Formula, Space group, Functional, Remark, Piezoelectric stress coefficient (e14) [C/m²], Piezoelectric stress coefficient (e15) [C/m²], Piezoelectric stress coefficient (e31) [C/m²], Piezoelectric stress coefficient (e33) [C/m²]
samarium copper tin sulfide Sm3CuSnS7, #173, r2SCAN, signs depend on the cell's orientation, 0.05, 0.16, 0.17, -1.12